Simulation summary

compound	symmetry	system	functional	remark	result
delafossite CuGaO2	R-3m	interstitial Ga	HSE06	further charges may be stable	transition level above valence band (+2/+1) 0.63 eV; transition level below conduction band (+2/+1) 1.82 eV
alpha-quartz silicon(IV) oxide	P3221, trigonal	fluorine replacing oxygen	HSE06	-	transition level above valence band (+1/-1) 5.18 eV; transition level below conduction band (+1/-1) 2.60 eV
ScAlO3 perovskite	Pnma	interstitial H	HSE06	-	transition level above valence band (+1/-1) 4.84 eV; transition level below conduction band (+1/-1) 1.73 eV
rhombohedral KS2Tb	R-3m, rhombohedral	hydrogen interstitial	HSE06	4f levels left out	transition level above valence band (+1/-1) 2.12 eV; transition level below conduction band (+1/-1) 1.07 eV
HfZrO4	Pc	Ta on Hf's site next to a vacancy of Zr, an ordered alloy	r2SCAN	some electrons of Ta_Hf–v_Zr(-7) may be the host's own; Ta_Hf–v_Zr(-7) may not be converged; Ta_Hf–v_Zr can rearrange into a lower defect	transition level above valence band (-4/-7) 4.72 eV
orthorhombic CaS4Sc2	Pnma, orthorhombic	sulfur vacancy, multiplicity 4, Wyckoff letter c, fractional position 0.47, 0.25, 0.28	HSE06	further charges may be stable	transition level above valence band (+2/+1) 2.17 eV; transition level below conduction band (+2/+1) 0.10 eV
trigonal As2Sn2Te5	P-3m1, trigonal	tellurium vacancy, 2d position, fractional coordinates 1/3, 2/3, 0.42	DD-RSH-CAM	further charges may be stable	transition level above valence band (+2/0) 0.12 eV; transition level below conduction band (+2/0) 0.07 eV
4H-carborundum	-	phosphorus replacing silicon next to sulfur replacing carbon	r2SCAN	-	transition level above valence band (+3/+2) 0.90 eV; transition level above valence band (+2/+1) 1.04 eV
monoclinic ZrO2	P21/c	Ge on Zr's site next to Ge on Zr's site	HSE06	-	transition level above valence band (+1/0) 0.73 eV; transition level below conduction band (+1/0) 4.47 eV; transition level above valence band (0/-2) 3.70 eV; transition level below conduction band (0/-2) 1.51 eV; transition level above valence band (-2/-4) 4.11 eV; transition level below conduction band (-2/-4) 1.09 eV
monoclinic CaGe2MgO6	C2/c, monoclinic	magnesium vacancy	r²SCAN with HSE06 band edges	further charges may be stable	transition level above valence band (-1/-2) 2.18 eV; transition level below conduction band (-1/-2) 2.99 eV
triclinic Ca2O10Si2TiZr	P-1, triclinic	niobium replacing titanium	HSE06	-	transition level above valence band (+1/0) 3.79 eV; transition level below conduction band (+1/0) 1.22 eV
monoclinic Hf3O8Sr2	C2/m, monoclinic	native strontium interstitial	r²SCAN with HSE06 band edges	further charges may be stable	transition level above valence band (+2/+1) 4.86 eV; transition level below conduction band (+2/+1) 1.09 eV
orthorhombic S4SrY2	Cmcm, orthorhombic	lithium replacing strontium	r²SCAN+rVV10 with HSE06 band edges	-	transition level above valence band (+1/-1) 0.82 eV; transition level below conduction band (+1/-1) 1.42 eV
hexagonal MoS4Se2W2	P-6m2, hexagonal	molybdenum vacancy	r²SCAN+rVV10 with HSE06 band edges	-	transition level above valence band (0/-1) 0.81 eV; transition level below conduction band (0/-1) 0.67 eV
monoclinic SbSe3Y	P21/m, monoclinic	native selenium interstitial	r²SCAN+rVV10 with HSE06 band edges	further charges may be stable	transition level above valence band (0/-2) 0.75 eV; transition level below conduction band (0/-2) 0.58 eV
tetragonal lanthanum copper oxyselenide	P4/nmm, tetragonal	magnesium replacing copper	r²SCAN with HSE06 band edges	further charges may be stable	transition level above valence band (+1/-1) 2.23 eV; transition level below conduction band (+1/-1) 0.49 eV
α-gallium mononitride	-	indium replacing gallium next to the fluorine interstitial	r2SCAN	In_Ga–F_i(+1) is lower with its parts further apart; In_Ga–F_i can rearrange into a lower defect; the host may rearrange around In_Ga–F_i(+1)	transition level above valence band (+1/-1) -0.07 eV
monoclinic AuCuSe4	P21/m, monoclinic	chlorine replacing selenium, reduced coordinates (0.65, 0.25, 0.07), position 2e	HSE06	further charges may be stable	transition level above valence band (+1/0) 0.47 eV; transition level below conduction band (+1/0) 0.02 eV
orthorhombic AsBa2BrSe3	Pnma, orthorhombic	bromine-on-selenium antisite defect, 8d site (0.21, 0.0, 0.42)	DD-RSH-CAM	-	transition level above valence band (+1/0) 1.41 eV; transition level below conduction band (+1/0) 1.76 eV; transition level above valence band (0/-1) 1.94 eV; transition level below conduction band (0/-1) 1.23 eV
scheelite-type ScVO4	I41/a	Mg on Sc's site	HSE06	-	transition level above valence band (+1/-1) 1.05 eV; transition level below conduction band (+1/-1) 2.93 eV
monoclinic AsCu4KS4	P21, monoclinic	native sulfur interstitial	r²SCAN with HSE06 band edges	further charges may be stable	transition level above valence band (0/-2) 1.51 eV; transition level below conduction band (0/-2) 0.74 eV
Zn4V2O9	P21	interstitial H	HSE06	-	transition level above valence band (+1/0) 2.63 eV; transition level below conduction band (+1/0) 1.36 eV
trigonal As4Ca3Cu2Zn2	P-3m1, trigonal	lithium replacing calcium, multiplicity 2, Wyckoff letter c, fractional position 0, 0, 0.27	HSE06	-	transition level above valence band (0/-1) 0.00 eV; transition level below conduction band (0/-1) 0.67 eV
Ca3Ga2P4	C2/c	interstitial Ga	HSE06	further charges may be stable	transition level above valence band (+3/+2) 0.42 eV; transition level below conduction band (+3/+2) 1.26 eV; transition level above valence band (+2/+1) 0.49 eV; transition level below conduction band (+2/+1) 1.19 eV; transition level above valence band (+1/-1) 1.45 eV; transition level below conduction band (+1/-1) 0.23 eV